First-principles data

At the BLYP+D3(BJ) level, SeO2Cl2 (Fdd2) (at 2 GPa) (remark: doubtful: it relaxed to a cell whose proportions differ from the given one's by over 8%) shows a mean electron mass of 0.51 electron masses.
At the r2SCAN meta-GGA level, ScSeS (P-1) shows a mean electron mass of 0.52 electron masses.
At the r2SCAN meta-GGA level, Mg2HfZrN4 (P2/m) shows a mean electron mass of 0.39 electron masses.
At the r2SCAN+D3(BJ) level, Ga$_{2}$Te$_{5}$ (digallium pentatelluride) (C2/m, #12) shows a mean electron mass of 0.42 electron masses.
At the r2SCAN+rVV10 level, Cs2SeI4 (I4/mmm) shows a mean electron mass of 0.56 electron masses.
According to r2SCAN+rVV10, K2CaEuSb2 (P-4m2) has a mean electron mass of 0.75 electron masses.
According to AK13, As$_{2}$BiLi$_{12}$P (Imm2, #44) (-3.6% uniaxial deformation along [010], cell otherwise fixed) has a mean electron mass of 0.36 electron masses.
According to r2SCAN meta-GGA, SrWO$_{4}$ (strontium tungstate) (P2$_{1}$/c, #14) has a mean electron mass of 2.50 electron masses.
At the DFT-LDA level, Ba3Sc4O9 (R-3m) (remark: doubtful) shows a mean electron mass of 1.64 electron masses.
According to r2SCAN meta-GGA, LiBaH$_{3}$ (lithium barium hydride) (Pm-3m, #221) has a mean electron mass of 0.43 electron masses.
According to TASK, GaAl4AsSb4 (Imm2) (at 1 GPa) (remark: doubtful) has a mean electron mass of 0.20 electron masses.
According to r2SCAN+rVV10, C$_{6}$H$_{4}$N$_{4}$O$_{2}$Zn (P2$_{1}$2$_{1}$2$_{1}$, #19) has a mean electron mass of 7.40 electron masses.
According to TASK, Ag$_{2}$AlBSe$_{2}$Te$_{2}$ (C2, #5) has a mean electron mass of 0.21 electron masses.
According to r2SCAN+rVV10, CuFrPuSe$_{3}$ (Cmcm, #63) has a mean electron mass of 9.70 electron masses.
At the DFT (PBEsol) level, HfGa2F8 (C2/m) (remark: doubtful) shows a mean electron mass of 1.04 electron masses.
At the r2SCAN meta-GGA level, Mg$_{2}$S$_{5}$TeZn$_{4}$ (Cm, #8) shows a mean electron mass of 0.21 electron masses.
At the r2SCAN+rVV10 level, NdBr3 (Cmcm) shows a mean electron mass of 1.10 electron masses.
According to r2SCAN meta-GGA, elpasolite Rb2KGaF6 (Fm-3m) has a mean electron mass of 0.52 electron masses.
According to r2SCAN+rVV10, PtS$_{4}$Ti (C2/m, #12) has a mean electron mass of 0.52 electron masses.
At the EV93 level, C6H6S4 (P21) shows a mean electron mass of 2.14 electron masses.
According to r2SCAN meta-GGA, PbS$_{5}$U$_{2}$ (P2$_{1}$/c, #14) has a mean electron mass of 13.00 electron masses.
At the DFT (PBEsol) level, ordered Cd$_{0.5}$Zn$_{0.5}$Se$_{0.75}$Te$_{0.25}$ (C2, #5) (+1% biaxial strain parallel to (001), zero out-of-plane strain) shows a mean electron mass of 0.06 electron masses.
According to r2SCAN+U, Mo$_{2}$NpO$_{6}$ (P4$_{2}$/mnm, #136) has a mean electron mass of 10.00 electron masses.
At the r2SCAN+U+rVV10 level, AgCrCs$_{2}$I$_{6}$ (Fm-3m, #225) shows a mean electron mass of 0.71 electron masses.